Calculated properties

## strontium copper phosphide (SrCu2P4) (space group I4/mmm)
DFT-r2SCAN results
electric field gradient V_zz at Sr: -4.27 ×10²¹ V/m²
EFG asymmetry (Sr): 0.00
Sr quadrupolar coupling constant C_Q (absolute value): 31.5 MHz
highest ν_NQR(Sr): 5.25 MHz
electric field gradient V_zz at Cu: 1.57 ×10²¹ V/m²
EFG asymmetry (Cu): 0.00

## La2AuZn3Al4 intermetallic (space group P-4m2)
DFT-r2SCAN results
electric field gradient V_zz at La: 4.53 ×10²¹ V/m²
EFG asymmetry (La): 0.26
La quadrupolar coupling constant C_Q (absolute value): 22.6 MHz
highest ν_NQR(La): 4.80 MHz

## Sc3Au2Zn2 (space group Cmmm)
DFT-r2SCAN results
electric field gradient V_zz at Zn: 6.36 ×10²¹ V/m²
EFG asymmetry (Zn): 0.48
Zn quadrupolar coupling constant C_Q (absolute value): 18.8 MHz
highest ν_NQR(Zn): 5.40 MHz

## rubidium silver magnesium fluoride (RbAgMg2F6) (space group P4/mmm)
DFT-r2SCAN results
electric field gradient V_zz at Mg: -0.079 ×10²¹ V/m²
EFG asymmetry (Mg): 0.00
Mg quadrupolar coupling constant C_Q (absolute value): 0.382 MHz
highest ν_NQR(Mg): 0.115 MHz

## VCrPt3 intermetallic (space group C2/c)
DFT-r2SCAN results
electric field gradient V_zz at V: 2.08 ×10²¹ V/m²
EFG asymmetry (V): 0.25
V quadrupolar coupling constant C_Q (absolute value): 2.61 MHz
highest ν_NQR(V): 0.556 MHz
electric field gradient V_zz at Cr: -0.97 ×10²¹ V/m²
EFG asymmetry (Cr): 0.76

## YCrFe11 (space group Imm2)
DFT-r2SCAN results
electric field gradient V_zz at Y: 2.41 ×10²¹ V/m²
EFG asymmetry (Y): 0.36
electric field gradient V_zz at Cr: -2.90 ×10²¹ V/m²
EFG asymmetry (Cr): 0.66
Cr quadrupolar coupling constant C_Q (absolute value): 10.5 MHz
highest ν_NQR(Cr): 5.63 MHz

## SrPdSn2Ge (space group I4mm)
DFT-r2SCAN results
electric field gradient V_zz at Sr: 1.91 ×10²¹ V/m²
EFG asymmetry (Sr): 0.00
Sr quadrupolar coupling constant C_Q (absolute value): 14.1 MHz
highest ν_NQR(Sr): 2.35 MHz
electric field gradient V_zz at Pd: -3.24 ×10²¹ V/m²
EFG asymmetry (Pd): 0.00

## C12H12N2O5S (space group P-1)
r²SCAN+rVV10 results
electric field gradient V_zz at S: 4.34 ×10²¹ V/m²
EFG asymmetry (S): 0.37
S quadrupolar coupling constant C_Q (absolute value): 7.28 MHz
highest ν_NQR(S): 3.72 MHz

## La2Ir intermetallic (space group P-3m1)
r²SCAN+rVV10 results
electric field gradient V_zz at La: 2.37 ×10²¹ V/m²
EFG asymmetry (La): 0.00
La quadrupolar coupling constant C_Q (absolute value): 11.8 MHz
highest ν_NQR(La): 2.53 MHz

## Hf2PtN (space group Cmcm)
DFT-r2SCAN results
electric field gradient V_zz at N: 0.66 ×10²¹ V/m²
EFG asymmetry (N): 0.05
N quadrupolar coupling constant C_Q (absolute value): 0.328 MHz
highest ν_NQR(N): 0.250 MHz

## Zr3GeCN (space group P-3m1)
DFT-r2SCAN results
electric field gradient V_zz at N: -0.36 ×10²¹ V/m²
EFG asymmetry (N): 0.00
N quadrupolar coupling constant C_Q (absolute value): 0.177 MHz
highest ν_NQR(N): 0.133 MHz

## rubidium lithium manganese telluride (RbLiMnTe2) (space group I-4m2)
r²SCAN+rVV10 results
electric field gradient V_zz at Rb: -0.50 ×10²¹ V/m²
EFG asymmetry (Rb): 0.00
Rb quadrupolar coupling constant C_Q (absolute value): 1.62 MHz
highest ν_NQR(Rb): 0.810 MHz
electric field gradient V_zz at Li: 0.00 ×10²¹ V/m²
electric field gradient V_zz at Mn: 0.97 ×10²¹ V/m²